Calculated properties

| compound | space group | method | result |
|---|---|---|---|
| Ag2TeSe | Cm | r2SCAN+rVV10 | resistivity × MFP, worst axis 90.8 ×10⁻¹⁶ Ω m² |
| UAu2Al | Pnma | DFT-r2SCAN | resistivity × MFP, worst axis 35.6 ×10⁻¹⁶ Ω m² |
| Co2NiIrAl4 | R-3m | DFT-r2SCAN | resistivity × MFP, worst axis 23.7 ×10⁻¹⁶ Ω m² |
| Mn6Zn2CN | P4/mmm | DFT-r2SCAN | resistivity × MFP, worst axis 28.3 ×10⁻¹⁶ Ω m²; transport spin polarization 54 % |
| Ti12SnBi3 | Pmmm | DFT-r2SCAN | resistivity × MFP, worst axis 22.4 ×10⁻¹⁶ Ω m²; transport spin polarization 34 % |
| SnVS2 | R-3m | DFT-r2SCAN | resistivity × MFP, worst axis 59.2 ×10⁻¹⁶ Ω m² |
| Ba2Sr3Ca6 | Immm | DFT-r2SCAN | resistivity × MFP, worst axis 69.8 ×10⁻¹⁶ Ω m² |
| LaMg3Ge2 | C2/m | DFT-r2SCAN | resistivity × MFP, worst axis 38.3 ×10⁻¹⁶ Ω m² |